1. ZrSiO4 (space group Pmc2_1, orthorhombic): PBEsol volume of the unit cell 205.7 Å³, number of atoms in the cell 12
2. Rb2MnGeBr6 (space group Fm-3m): r²SCAN+U+rVV10 cell volume V 1260 Å³, number of formula units Z 4
3. K2HfF6 (space group Fm-3m, cubic): r2SCAN (remark: doubtful) unit cell volume 605.2 Å³, number of formula units Z 4, volume per atom 16.81 Å³
4. RaB6 (space group Pm-3m, cubic): r2SCAN volume of the unit cell (Z = 1) 80.64 Å³, volume per atom 11.52 Å³
5. β-brass (ZnCu) (space group Pm-3m): LAK volume of the conventional unit cell (Z = 1) 26.49 Å³, volume per atom 13.25 Å³
6. SrPtP (space group P6_3/mmc, hexagonal): PET-OMAD-S (machine-learned potential) unit-cell volume (Z = 2) 128.6 Å³
7. K3RbPbP2 (space group R3m): r2SCAN unit cell volume (hexagonal axes, 21 atoms) 830.4 Å³
8. zinc-blende CdSe (space group F-43m): PBE+D3 unit-cell volume 230.7 Å³, number of formula units Z 4, volume per atom 28.83 Å³
9. Ca6WMoO12 (space group R-3, rhombohedral): r2SCAN cell volume (hexagonal axes, 60 atoms) 829.8 Å³
10. Ba3B2 (space group P4/mmm, tetragonal): r2SCAN volume of the unit cell 3056 Å³, number of atoms in the cell 75
11. NiPtTe2 (space group R-3m, rhombohedral): r2SCAN conventional cell volume (hexagonal axes, 24 atoms) 528.2 Å³
12. ZnAuF3 (space group Pmn2_1, orthorhombic): r2SCAN cell volume (10 atoms) 134.1 Å³
13. Ba2SrCaTi4O12 (space group Imm2, orthorhombic): rigid-ion Morse (force field) (remark: doubtful) cell volume V 491.3 Å³, number of formula units Z 2
14. SbSeS5 (space group P1, triclinic): r²SCAN+rVV10 cell volume 396.2 Å³, number of formula units Z 2
15. Al2SiO5 (space group Cmcm, orthorhombic): PBEsol unit cell volume 297.2 Å³, number of formula units Z 4
16. CsHg8 (space group I4/mmm, tetragonal): r2SCAN unit-cell volume (18 atoms) 574.2 Å³